Simulation summary

When Tl$_2$MnGeTe$_4$ (space group I$\bar{4}$2m) is calculated with DFT-HSE06, the calculated E$_g$ is 0.98 eV.
When Nb3Ru4Cu (space group I4/mmm) is calculated with DFT-r2SCAN, the spectral position of the reflectivity minimum is 460 nm and the reflectance at the local minimum of the reflection spectrum is 59 %.
When Pd$_{15}$AgSn$_4$ (115) (space group P4/mmm) is calculated with DFT-r2SCAN, the work function φ is 4.77 eV.
We ran DFT-r2SCAN on the (0001) surface of Zr6O (space group P-31m) (ending in 3 Zr over 3 Zr) and found that its work function φ is 4.21 eV.
We ran PBEsol0 on CuAgIn$_2$S$_2$Se$_2$ (space group P1) and found that its calculated E$_g$ is 1.57 eV.
We ran DFT-r2SCAN on Cs$_6$Ni$_3$Sb$_2$P$_4$ (space group Cmcm) and found that its density ρ is 4.50 g/cc, its energy above the convex hull of competing phases is 64 meV per atom and its cohesive energy is 2.99 eV/atom.
We ran DFT-r2SCAN on BaLa$_2$Ta$_2$N$_6$ (space group I4/mmm) (T = 300 K) and found that its size of cubic forces relative to harmonic forces in per cent for classical thermal motion is 14, its four-phonon share of heat-carrying phonon scattering in per cent is 14 and its coherence contribution to lattice thermal conductivity in percent is 6.
When BiMo$_6$Se$_8$ (space group R$\bar{3}$) is calculated with DFT-r2SCAN, the Bi 6s orbital occupancy per atom is 2.0, the occupied Bi 6s band centre relative to E$_F$ is -11.27 eV, the Bi 6p orbital occupancy per atom is 2.3, the Mo 4d orbital occupancy per atom is 5.2, the occupied Mo 4d band centre relative to E$_F$ is -2.43 eV and the Se 4p orbital occupancy per atom is 4.4.
We ran r²SCAN + SOC on SnNb$_3$S$_6$ (space group P6$_3$/mcm) (remark: The undoped crystal's own electrons and holes change the coefficient by 10 μV/K or more up to 10²¹ per cm³ at 300 K, up to 10²¹ at 600 K and up to 10²¹ at 900 K, and the second set's often at heavier doping and lower temperature too. Those values hang on the overlap, and on giving electrons and holes the same relaxation time. r2SCAN can close a real gap. HSE06 gives these bands no gap) and found that its 300 K conductivity-to-relaxation-time ratio (undoped) is 100 ×10¹⁸ per Ω m s, its 600 K conductivity-to-relaxation-time ratio (undoped) is 99 ×10¹⁸ per Ω m s and its 900 K conductivity-to-relaxation-time ratio (undoped) is 96 ×10¹⁸ per Ω m s.
When SnZn$_3$S$_4$ (space group P$\bar{4}$3m) is calculated with DFT-PBEsol (remark: doubtful: the cell is unstable against strain in DFT), the C$_{11}$ is 77.78 GPa, the C$_{12}$ is 55.68 GPa and the C$_{44}$ is -19.60 GPa.
We ran HSEsol on Ba$_2$CdBi$_2$ (100) (space group Cmc2$_1$) (d$_{slab}$ = 5.0 Å) and found that its calculated E$_g$ is 1.35 eV.
We ran r²SCAN with HSE06 band edges on a lithium-for-strontium substitution in Sr$_3$Ga$_2$O$_6$ (space group I4/mmm) (Wyckoff position 4e (0, 0, 0.18), at the chemical potential limit most favorable to the defect) (remark: further charges may be stable) and found that its defect formation energy ΔH$_D$,q (q = +1, E$_F$ = E$_V$) is 3.31 eV, its defect formation energy ΔH$_D$,q (q = 0, E$_F$ = E$_V$) is 2.33 eV and its defect formation energy ΔH$_D$,q (q = -1, E$_F$ = E$_V$) is 3.00 eV.
When La$_6$In$_2$GaGe (space group F222) is calculated with r²SCAN+SOC, the calculated E$_g$ is 0.00 eV.
When RbInI2 (space group Pnma) is calculated with r²SCAN+rVV10, the density ρ is 4.33 g/cc, the energy above the convex hull of competing phases is 14 meV per atom and the cohesive energy is 2.70 eV/atom.
When C$_{16}$H$_{15}$BrN$_2$O (space group P$\bar{1}$) is calculated with r²SCAN+rVV10, the ΔE$_f$ is -0.09 eV/atom.
We ran DFT-r2SCAN on Ba2Sr2BiSbO (space group I4mm) and found that its Kurtz–Perry effective second-harmonic generation coefficient d$_{KP}$ is 4.41 pm/V, its max. d$_{SHG}$ (all polarizations parallel) is 10.0 pm/V and its Miller's rule coefficient Δ is 0.013 pm/V.
When Ba$_2$Mg$_{12}$In$_7$ (space group P$\bar{3}$) is calculated with DFT-r2SCAN, the electric field gradient V$_{zz}$ at Ba is -4.06 ×10²¹ V/m², the η$_Q$(Ba) is 0.00, the Ba quadrupolar coupling constant C$_Q$ (absolute value) is 23.2 MHz and the highest zero-field quadrupole resonance frequency of the Ba nuclei is 11.6 MHz.
We ran DFT-r2SCAN on V3Te (space group Pm-3n) and found that its average Bader charge of V is 0.47 e and its average Bader charge of Te is -1.41 e.
When Al$_2$SbTe$_4$ (space group P4/nnc) (T = 300 K) is calculated with r²SCAN+rVV10, the median phonon mean free path for heat conduction is 59 nm, the median phonon group velocity (heat-carrying modes) is 1.6 km/s and the τ$_{median}$ of heat-conducting phonons is 35 ps.
When Li$_2$NiH$_5$ (space group Cmcm) is calculated with r²SCAN shifted to the HSE06 gap, the high-frequency dielectric constant is 22.7, the double refraction at long wavelengths is 5.756, the Δn at 589 nm is 1.102, the energy at which direct absorption first reaches 1 per micrometre is 1.45 eV and the calculated absorption onset relative to the band gap is 0.15 eV.
When NbNi$_6$Zn$_5$ (space group P2/m) is calculated with DFT-r2SCAN, the elastic modulus c$_{44}$ is 85.9 GPa, the elastic modulus c$_{55}$ is 28.9 GPa, the elastic modulus c$_{66}$ is 89.4 GPa, the elastic modulus c$_{15}$ is -22.5 GPa, the elastic modulus c$_{25}$ is 24.3 GPa and the elastic modulus c$_{35}$ is 0.9 GPa.
When Fe$_{13}$Si$_2$ (11$\bar{2}$) (space group P$\bar{1}$) is calculated with DFT-r2SCAN, the work function φ is 4.76 eV.
When the lithium interstitial in Zr$_{18.18}$Al$_{18.18}$O$_{63.64}$ glass is calculated with DFT-HSE06 (remark: this method missed its lab check; a learned potential made the glass; only 2 of 6 sites gave a value), the standard deviation over sites of the vertical charge transition level above the VBM, charge 0 to +1 is 0.02 eV.
We ran DFT-r2SCAN on Ti$_4$Ni$_{15}$Pd (space group P4/mmm) and found that its net magnetic moment μ is 0.10 μ_B/atom.
We ran r²SCAN+rVV10 on the trigonal Si$_3$N$_4$ (10$\bar{1}$0)/CuGaSe$_2$ (110) interface and found that its work of separation W$_{sep}$ is 1.33 J/m^2, its shortest nearest-neighbor distance across the interface is 1.83 angstrom and its potential step due to the interface dipole is 0.107 eV.
We ran r²SCAN+rVV10 on La$_4$Rh$_3$Bi$_8$ (space group P$\bar{4}$m2) and found that its cell volume per atom is 28.2 Å³ per atom.
We ran DFT-PBEsol on SrMg$_4$Ge$_3$ (space group P4/mmm) and found that its ΔE$_f$ is -0.41 eV/atom.
When HfSSe (space group P6$_3$mc) is calculated with optB88-vdW, the lowest optical-branch frequency at the BZ center (negative for an imaginary mode) is 30.82 cm-1.
When LuMgCrS$_4$ (space group Imma) is calculated with DFT-HSE06, the calculated E$_g$ is 2.41 eV.
When SrNiN (space group Pnma) is calculated with DFT-r2SCAN, the cell volume per atom is 17.4 Å³ per atom.
When a film of TaRh$_3$ on Ge (111) is calculated with DFT-r2SCAN, the interface energy per unit area is 0.89 J/m^2.
When Ca$_2$AlVO$_5$ (space group Cm) is calculated with r²SCAN+U and HSE06 (remark: signs depend on the cell's orientation), the piezoelectric coefficient d$_{31}$ is -0.6 pC/N, the piezoelectric coefficient d$_{32}$ is 2.4 pC/N, the piezoelectric coefficient d$_{33}$ is -0.5 pC/N and the piezoelectric coefficient d$_{35}$ is 3.1 pC/N.